First-principles data

0.35% tensile-strained H/Si2Ge2/H film with a sheet electron concentration of 15×10¹² cm⁻² / VASP (PBE, rigid bands) / bandgap Stark shift: -130 meV
H/Si4/H under 1.5% tensile strain with a sheet hole density of 1.6×10¹³ cm⁻² / Quantum ESPRESSO (PBE, charged gate) / bandgap Stark shift: -29 meV / V_gate: -1.55 V / capacitance equivalent thickness: 1.74 nm